DFT results

## (101)-oriented Fe8Al surface [#139], outermost layer 3 Fe, subsurface Fe2Al
r2SCAN results
work function φ: 4.03 eV

## TlCdCo2Cl8 [#2]
r2SCAN+U+rVV10 results
thallium 6s occupation number per atom: 2.0
band center ε_6s − E_VBM of occupied Tl states: -3.09 eV
thallium 6p occupation number per atom: 0.7
cadmium 4d occupation number per atom: 10
band center ε_4d − E_VBM of occupied Cd states: -7.02 eV
cobalt 3d occupation number per atom: 7.1

## NaHoCdCl6 [#163]
r2SCAN+rVV10 results
distance between the nearest holmium and chlorine atoms: 2.62 Å
distance between the nearest cadmium and chlorine atoms: 2.63 Å
distance between the nearest sodium and chlorine atoms: 2.80 Å

## VRh2Cu [#59]
r2SCAN results
single-crystal elastic constant C11: 407 GPa
single-crystal elastic constant C12: 177 GPa
single-crystal elastic constant C13: 156 GPa
single-crystal elastic constant C22: 305 GPa
single-crystal elastic constant C23: 239 GPa
single-crystal elastic constant C33: 345 GPa

## Ti2BS [#194], spin-orbit: if heavy
phonons alone in r2SCAN, at 300 K results
phonon-limited electrical resistivity at 300 K (r2SCAN, including any spin-orbit correction): 25.47 uOhm cm
electron mean free path λ at 300 K (r2SCAN, with any SOC correction): 5.3 nm

## CsNpPuO6 [#12]
r2SCAN+U results
enthalpy of formation: -2.85 eV per atom

## La2Cu2Au [C2/m]
r2SCAN results
La 5d partial density of states at the Fermi level per eV per La atom: 1.20
La 4f partial density of states at the Fermi level per eV per La atom: 0.12
Cu 3d partial density of states at the Fermi level per eV per Cu atom: 0.072
Au 5d partial density of states at the Fermi level per eV per Au atom: 0.062

## Ca2LaCu2GaO7 [#46]
r2SCAN+U results
EFG tensor eigenvalue Vzz for Ga: -7.77 ×10²¹ V/m²
quadrupole asymmetry parameter for gallium: 0.43
abs(CQ) for Ga: 32.1 MHz
highest nuclear quadrupole resonance frequency of gallium: 16.5 MHz

## Ca3Pt [#63]
r2SCAN+rVV10 results
remark: metallic, and in good metals electrons carry most of the heat
B/G ratio: 1.86
longitudinal sound velocity: 3.47 km/s
shear wave velocity: 1.94 km/s
average acoustic velocity: 2.16 km/s
TD: 207 K
glass limit of κ_lat: 0.42 W/m-K

## Y8P4Se3 [#12]
r2SCAN results
L*: 53
CIELAB a*: -1
CIE b*: -6
CIE 1976 a,b chroma: 7

## Ba4Bi2O [I4mm], Ba vacancy, site 4b at 0 0.5 0.16
r2SCAN+rVV10 with HSE06 band edges results
remark: further charges may be stable
number of unpaired spins in charge state -1: 1
number of unpaired spins in charge state -2: 0.00

## NaSmCoWO6 [P21]
r2SCAN+U shifted to the HSE06 gap results
refractive index n (λ → ∞): 2.14
ε∞: 4.59
n at 589 nm: 2.21
zero-frequency electronic birefringence Δn(0): 0.056
birefringence Δn at 589 nm: 0.070
constringence: 21

## R-3m CaCN2(01-12) on R-3m B6O(01-12)
r2SCAN+rVV10 results
W_sep: 1.53 J m-2
shortest interatomic distance across the interface: 1.56 Å
interface dipole barrier: -2.14 eV

## P2/c ScTaO4(110) on Fm-3m LiCl(100)
r2SCAN+rVV10 results
W_sep: 0.627 J m-2
shortest interatomic distance across the interface: 1.90 Å
interface dipole barrier: -0.709 eV

## MnO(OH) [Pnma]
r2SCAN+U results
electron effective mass for density of states calculations: 5.2 m₀
electron effective density of states (Nc) at 300 K: 2.9e+20 cm^-3
energy difference from the first conduction band to the next with the same spin: 0.00 eV
effective mass of holes: 4.5 m₀
valence-band density-of-states effective mass: 5.3 m₀
effective density of states for holes at T = 300 K: 3e+20 cm^-3

## orthorhombic MgGeN2
r2SCAN results
maximum thickness-shear-mode (TSM) coupling coefficient k²: 7.8 %
largest effective e31 of a substrate-clamped film: 1.09 C/m²
largest energy harvesting figure of merit e31,f²/ε: 13.4 GPa

## ZrV6P4 [#187]
r2SCAN results
Zr 4d partial density of states at the Fermi level per eV per Zr atom: 0.53
V 3d partial density of states at the Fermi level per eV per V atom: 0.75
P 3p partial density of states at the Fermi level per eV per P atom: 0.076

## Ca7TiN6 [#72]
r2SCAN results
titanium 3d occupation number per atom: 2.4
band center ε_3d − E_VBM of occupied Ti states: -1.92 eV
nitrogen 2p occupation number per atom: 4.7
band center ε_2p − E_VBM of occupied N states: -1.16 eV

## Co13Pt3 [P-6m2]
r2SCAN results
bandgap calculated with spin–orbit coupling (SOC): 0.00 eV

## MAX-phase Mo2GaC, -2% [1-100] uniaxial strain
PET-OMat-S (machine-learned potential) results
lowest q = 0 optical phonon frequency ν_opt (minus sign if imaginary): 73.51 1/cm

## SmBi2TiNbO9 [#4]
HSEsol results
ε∞: 5.28
lowest optical phonon frequency at Γ: 40 1/cm
highest phonon frequency at Γ with the non-analytical term correction: 869 1/cm

## InO [#139]
r2SCAN results
atomic volume: 18.2 Å3/atom

## Ca2MgIr3Ge4 [P-4m2]
r2SCAN results
DOS at the Fermi level: 0.53 per eV per atom

## Ni9SiSb2 [P4/mmm]
r2SCAN results
DOS at EF with SOC: 0.64 per eV per atom

## CsNaNpTe3 [#11]
r2SCAN+rVV10 results
band center ε_5s − E_VBM of occupied Te states: -9.72 eV
tellurium 5p occupation number per atom: 4.6
band center ε_5p − E_VBM of occupied Te states: -1.20 eV

## Zn2SnTe2Se2 [#3]
AM05 results
max. Γ phonon freq. (computed cell): 222.7 1/cm
enthalpy of mixing ΔH_mix from the P-42m end members Zn2SnSe4 and Zn2SnTe4: 14.47 meV atom⁻¹

## NaBiO2 [#15]
r2SCAN results
enthalpy of formation: -1.48 eV per atom

## Na2LiMnCl6 [#1]
r2SCAN+U shifted to the HSE06 gap results
theoretical E_onset − Eg: 0.13 eV
E_onset (direct absorption, α = 10/μm): 2.56 eV
direct optical absorption coefficient α at λ = 589 nm: 3.8 per μm
ideal solar cell efficiency for a 0.5 μm thick absorber with direct absorption only: 17.0 %

## KInSe [Cmcm], on the lattice of KAuSe
HSE12s results
lowest q = 0 optical phonon frequency ν_opt (minus sign if imaginary): -82.21 1/cm

## CaSnTe2 [#15]
r2SCAN+rVV10 results
atomic volume: 32.2 Å3/atom

## Sr2ZrSn(BO3)4 [#148]
r2SCAN results
separation between the self-trapped electron level and the bottom of the conduction band: 2.56 eV
EST (electron): 0.83 eV
self-trapping energy EST of an electron polaron on a metal or metalloid atom: 0.83 eV

## CsScSnI6 [#149]
HSE06 results
theoretical direct gap Eg^dir: 3.00 eV
bandgap calculated with spin–orbit coupling (SOC): 2.80 eV
theoretical minimum vertical band gap in the presence of SOC: 2.83 eV